First-principles data

CaBi6O4(PO4)4 in P-1, No. 2 was studied in r2SCAN+rVV10, where its K_0 equals 77 GPa.